r2SCAN run on tungsten cadmium boride (W5CdB18) (space group P3m1) finished: unit cell volume (24 atoms) = 229.2 Å³
HSE06 run on C2InSiTi4 (space group P-6m2) finished: unit cell volume (8 atoms) = 109.9 Å³, volume per atom = 13.74 Å³
r2SCAN run on 2H-strontium nickelate finished: unit cell volume = 119.1 Å³, number of formula units Z = 2
PBE run on zinc mercury indium sulfide (ZnHgIn4S8) (space group F-43m) finished: unit cell volume = 1297 Å³, number of formula units Z = 4
r2SCAN run on SrLaGaSnO6 (space group P21) finished: unit cell volume (Z = 2) = 251.2 Å³, volume per atom = 12.56 Å³
SevenNet-l3i5 (machine-learned potential) run on calcium zirconium oxide (space group P4mm) finished: unit cell volume = 74.28 Å³, number of formula units Z = 1, volume per atom = 14.86 Å³
PBEsol run on scandium selenide (Sc6Se5) (space group C2/m) finished: unit cell volume = 454.6 Å³, number of formula units Z = 2
r2SCAN run on sodium gallium hydride (NaGaH3) (space group P2_1/c) finished: unit cell volume = 265.8 Å³, number of formula units Z = 4
r²SCAN+D4 run on AsBrO (space group C2) finished: unit cell volume (36 atoms) = 972.0 Å³, volume per atom = 27.00 Å³
MACE-MPA-0 (machine-learned potential) run on intermetallic Cu2PdCo4Pt (space group P4/mmm) finished: unit cell volume = 99.40 Å³, number of atoms in the cell = 8
PBE run on silver(I) selenide (space group Fd-3m) finished: unit cell volume = 1494 Å³, number of atoms in the cell = 24
r²SCAN+D3(BJ) run on Mg2CdBr6 (space group C2/m) finished: unit cell volume = 492.1 Å³, number of atoms in the cell = 18
r2SCAN run on rubidium lutetium silver antimonide (RbLuAg8Sb4) (space group C2/m) finished: unit cell volume (28 atoms) = 643.6 Å³
r²SCAN+rVV10 run on CClY (space group C2/m) finished: unit cell volume (12 atoms) = 240.5 Å³
r2SCAN run on B2O5Tl2Zn (space group C2/c) finished: unit cell volume (Z = 4) = 610.8 Å³
PBEsol run on Ba3Mn2O8 (space group R-3m) finished: unit cell volume (hexagonal axes, Z = 3) = 589.2 Å³
AM05 run on YSc2GaO (space group P4/mmm) finished: unit cell volume = 87.12 Å³, number of atoms in the cell = 5
r2SCAN run on Sr2ScReO6 (space group I4/m) finished: unit cell volume (20 atoms) = 256.2 Å³
r2SCAN run on C3CrSiTa (space group P3m1) finished: unit cell volume = 71.72 Å³, number of formula units Z = 1
PBEsol run on SrAlGe (space group P-6m2) finished: unit cell volume = 74.05 Å³, number of formula units Z = 1
r2SCAN run on NiTi11O24 (space group Pmma) finished: unit cell volume (Z = 2) = 739.4 Å³
PBEsol run on intermetallic V5WRu4 (space group P4/mmm) finished: unit cell volume (Z = 1) = 133.4 Å³
r2SCAN run on Sn (space group Pm-3m) finished: unit cell volume (1 atom) = 28.53 Å³
r2SCAN run on LaScAl2O6 (space group P4/mmm) finished: unit cell volume = 101.3 Å³, number of atoms in the cell = 10
r2SCAN run on Fe4Sn3Ge (space group P4/mmm) finished: unit cell volume = 112.3 Å³, number of formula units Z = 1
LDA run on CsKS (space group F-43m) finished: unit cell volume (Z = 4) = 436.1 Å³
PET-OMAD-S (machine-learned potential) run on MoSi2 (space group Pnma) finished: unit cell volume (Z = 4) = 167.1 Å³, volume per atom = 13.93 Å³
PBEsol run on lithium gold chloride (LiAuCl2) (space group I-42d) finished: unit cell volume (Z = 4) = 358.9 Å³
PBEsol run on zircon lutetium orthovanadate finished: unit cell volume (24 atoms) = 304.7 Å³
r2SCAN run on intermetallic Nb3Ga2 (space group P4/mbm) finished: unit cell volume = 167.0 Å³, number of formula units Z = 2
TM run on barium lead niobium oxide (BaPb2Nb2O8) (space group R3m) finished: unit cell volume (hexagonal axes, Z = 3) = 644.9 Å³
HSE06 run on copper bismuthate (space group I4/mmm) finished: unit cell volume = 191.0 Å³, number of formula units Z = 2, volume per atom = 13.64 Å³